Simulation summary

CrSn2F6 [No. 2] by hybrid DFT (HSE06) => calculated layer band gap 3.52 eV